Calculated properties

DFT-HSE06 gives Au1 Cu1 Sn1 (F-43m, cubic) (fixed CuInSn cell) a calculated electronic band gap of 0.0 eV.
r2SCAN+U predicts that Co2 Mg1 Ni1 O6 (P-1, triclinic) has a C45 of -1.0 GPa, a C46 of -3.2 GPa and a C56 of 19.4 GPa.
DFT-HSE06 predicts that Cm2Ti2O5S2 (I4/mmm, tetragonal) has a calculated electronic band gap of 1.9 eV.
r2SCAN + SOC gives Li2 O2 Pd1 (Immm, orthorhombic) a Seebeck tensor component Saa at 900 K without doping of -367 μV K⁻¹, an intrinsic Seebeck coefficient along the b axis at 900 K of 91 μV K⁻¹ and a Seebeck tensor component Scc at 900 K without doping of -624 μV K⁻¹.
PBEsol+DMFT predicts that Co1 Hg1 Zr1 (P-62m, hexagonal) has a max. long-lived d moment (PM state) of 0.373 μ_B, a maximum instantaneous local moment of a d shell of 1.454 μ_B and a quasi-particle mass in units of the bare band mass of 1.350.
WC predicts that Mn2 Pd9 Zr1 (P4/mmm, tetragonal) has a magnetization M of 0.7 μB/atom.
DFT-r2SCAN gives Ge2 La5 Ni1 (Pbam, orthorhombic) a C11 of 67.8 GPa, a C12 of 32.0 GPa, a C13 of 47.4 GPa, a C22 of 83.2 GPa, a C23 of 37.8 GPa and a C33 of 105 GPa.
r2SCAN+rVV10 gives Cl2 Nb1 S2 (C2/m, monoclinic) (T = 300 K) a lattice thermal conductivity κL of 6.8 W/m-K, a phonon thermal conductivity of the isotopically pure crystal of 6.9 W/m-K, a polycrystalline lattice thermal conductivity (100 nm grain size) of 4.2 W/m-K, a thermal diffusivity of the lattice of 4.0 mm²/s, a constant-volume volumetric heat capacity ρc_v of 1.68 MJ/(m³ K) and a heat-capacity-weighted anharmonic linewidth-to-frequency ratio in percent of 0.93.
SevenNet-l3i5 (machine-learned potential) predicts that the (001) surface plane of Bi1 O6 Pb2 Ru1 (P2_1/c, monoclinic) (thickness t = 4.2 Å) (remark: not the ground state) has a surface formation energy of 0.6 J m-2.
DFT-r2SCAN gives Fe2 Pd1 Rh1 (P4/mmm, tetragonal) a first-neighbor distance r(Fe–Rh) of 2.59 Å and a first-neighbor distance r(Fe–Pd) of 2.68 Å.
r2SCAN+rVV10 with HSE06 band edges predicts that O_Sb in ordered In0.25Al0.75Sb (P-43m, cubic) has a zero-phonon line for electron capture in charge state +1 of 0.91 eV, a reorganization energy for electron capture by the q = +1 defect of 0.41 eV, an average phonon energy ⟨ħω⟩ for electron trapping at a defect of charge +1 of 21 meV, a Huang–Rhys factor (lower bound) for electron capture in the +1 charge state of 19.7, a classical nonradiative multiphonon (NMP) barrier for electron capture in charge state +1 of 0.15 eV and an Eem (radiative e⁻ capture, initial charge +1) of 0.50 eV.
DFT-r2SCAN predicts that Fe1 Si64 (P-43m, cubic) has an electron effective mass of 0.37 m_e.
DD-PBE0 gives Lu1 O4 Sb1 (I4_1/amd, tetragonal) a strong-absorption onset (α = 10 μm⁻¹) of 5.409 eV, a R at 589 nm of 9.114 %, a refractive index at 589 nm of 1.865, an Im(ñ) at 589 nm of 0.000, a refractive index at 193 nm of 2.311 and an Im(ñ) at 193 nm of 0.471.
r2SCAN+rVV10 with HSE06 band edges gives V_As in As4 Mg5 Rb2 (Cmcm, orthorhombic) (8f site at (0, 0.27, 0.1)) a charge-state transition level (+2/+1) referenced to the VBM of 0.41 eV, a charge-state transition level (+2/+1) under the CBM of 1.69 eV, a charge-state transition level (+1/0) referenced to the VBM of 1.75 eV and a donor ionization energy (+1/0) of 0.36 eV.
r2SCAN+rVV10 gives P63/mmc NiSb(0001) on C2/m In2Si2O7(110) (remark: this method failed a lab check: work of separation) a separation work of 1.79 J m-2.
DFT-r2SCAN predicts that CuVF6 (P-1) has a specific heat at constant volume at 298 K of 0.713 J g⁻¹ K⁻¹.